r²SCAN run on MnMgN2 (R-3m, no. 166), for T = 600 K finished: lattice thermal conductivity = 14 W/(m K), isotopically pure lattice thermal conductivity = 15 W/(m K), lattice thermal conductivity in 100 nm grains = 11 W/(m K), lattice thermal diffusivity = 3.5 mm²/s, isochoric heat capacity = 4.16 MJ/(m³ K), heat capacity weighted anharmonic linewidth percent of frequency = 1.7
r2SCAN+U run on VMg3O4 (Cmmm, no. 65), for T = 300 K finished: lattice thermal conductivity = 32 W/(m K), isotopically pure lattice thermal conductivity = 33 W/(m K), lattice thermal conductivity in 100 nm grains = 18 W/(m K), lattice thermal diffusivity = 9.6 mm²/s, isochoric heat capacity = 3.27 MJ/(m³ K), heat capacity weighted anharmonic linewidth percent of frequency = 0.67
r²SCAN run on monoclinic AlGaO3, for T = 600 K finished: lattice thermal conductivity = 12 W/(m K), isotopically pure lattice thermal conductivity = 12 W/(m K), lattice thermal conductivity in 100 nm grains = 8.1 W/(m K), lattice thermal diffusivity = 3.1 mm²/s, isochoric heat capacity = 3.77 MJ/(m³ K), heat capacity weighted anharmonic linewidth percent of frequency = 2.2
r²SCAN run on IrGd2O6 (P2_12_12_1, no. 19), for T = 300 K finished: lattice thermal conductivity = 3.7 W/(m K), isotopically pure lattice thermal conductivity = 3.7 W/(m K), lattice thermal conductivity in 100 nm grains = 2.3 W/(m K), lattice thermal diffusivity = 1.5 mm²/s, isochoric heat capacity = 2.43 MJ/(m³ K), heat capacity weighted anharmonic linewidth percent of frequency = 1.7
r²SCAN run on ZnLaPO (P4/nmm, no. 129), for T = 600 K finished: lattice thermal conductivity = 3.8 W/(m K), isotopically pure lattice thermal conductivity = 3.8 W/(m K), lattice thermal conductivity in 100 nm grains = 3.1 W/(m K), lattice thermal diffusivity = 1.7 mm²/s, isochoric heat capacity = 2.22 MJ/(m³ K), heat capacity weighted anharmonic linewidth percent of frequency = 4.5
r²SCAN run on SrAl2SiO3N2 (P212121), at 600 K finished: lattice thermal conductivity = 2.0 W/(m K), isotopically pure lattice thermal conductivity = 2.1 W/(m K), lattice thermal conductivity in 100 nm grains = 1.9 W/(m K), lattice thermal diffusivity = 0.71 mm²/s, isochoric heat capacity = 2.89 MJ/(m³ K), heat capacity weighted anharmonic linewidth percent of frequency = 3.8
r2SCAN+rVV10 run on AlInMnSe4 (I-4, no. 82), for T = 300 K finished: lattice thermal conductivity (a) = 4.4 W/(m K), lattice thermal conductivity (b) = 4.4 W/(m K), lattice thermal conductivity (c) = 6.5 W/(m K)
r2SCAN+U run on VCoMg14O16 (P4/mmm, no. 123), for T = 300 K finished: lattice thermal conductivity = 31 W/(m K), isotopically pure lattice thermal conductivity = 33 W/(m K), lattice thermal conductivity in 100 nm grains = 14 W/(m K), lattice thermal diffusivity = 9.5 mm²/s, isochoric heat capacity = 3.30 MJ/(m³ K), heat capacity weighted anharmonic linewidth percent of frequency = 0.76
r2SCAN+rVV10 run on TaOBr2Cl (C2/m), at 300 K finished: lattice thermal conductivity = 2.8 W/(m K), isotopically pure lattice thermal conductivity = 2.8 W/(m K), lattice thermal conductivity in 100 nm grains = 2.4 W/(m K), lattice thermal diffusivity = 1.8 mm²/s, isochoric heat capacity = 1.51 MJ/(m³ K), heat capacity weighted anharmonic linewidth percent of frequency = 2.7
r2SCAN+U run on BiNiO5As (P-1, no. 2), for T = 600 K finished: lattice thermal conductivity (a) = 2.6 W/(m K), lattice thermal conductivity (b) = 2.4 W/(m K), lattice thermal conductivity (c) = 2.5 W/(m K)
r²SCAN run on HgCu2SiSe2S2 (C2, no. 5), for T = 300 K finished: lattice thermal conductivity (a) = 1.2 W/(m K), lattice thermal conductivity (b) = 1.4 W/(m K), lattice thermal conductivity (c) = 1.6 W/(m K)
r²SCAN run on FeNiS4 (P2_1/c, no. 14), for T = 600 K finished: lattice thermal conductivity (a) = 8.0 W/(m K), lattice thermal conductivity (b) = 8.4 W/(m K), lattice thermal conductivity (c) = 8.4 W/(m K)
r²SCAN run on orthorhombic ScGdO3, for T = 600 K finished: lattice thermal conductivity (a) = 2.1 W/(m K), lattice thermal conductivity (b) = 2.0 W/(m K), lattice thermal conductivity (c) = 2.3 W/(m K)
r2SCAN+rVV10 run on SnMnSe4 (P2/m, no. 10), for T = 300 K (remark: metallic, and in good metals electrons carry most of the heat; the lattice part leaves out scattering by electrons, so may be too high) finished: lattice thermal conductivity (a) = 12 W/(m K), lattice thermal conductivity (b) = 13 W/(m K), lattice thermal conductivity (c) = 2.5 W/(m K)
r2SCAN+U run on BiFeB2O6 (R-3, no. 148), for T = 300 K finished: lattice thermal conductivity = 4.9 W/(m K), isotopically pure lattice thermal conductivity = 4.9 W/(m K), lattice thermal conductivity in 100 nm grains = 3.5 W/(m K), lattice thermal diffusivity = 1.9 mm²/s, isochoric heat capacity = 2.51 MJ/(m³ K), heat capacity weighted anharmonic linewidth percent of frequency = 2.4
r2SCAN+rVV10 run on ZnBa2P2 (Ibam, no. 72), for T = 300 K finished: lattice thermal conductivity (a) = 2.2 W/(m K), lattice thermal conductivity (b) = 1.7 W/(m K), lattice thermal conductivity (c) = 2.6 W/(m K)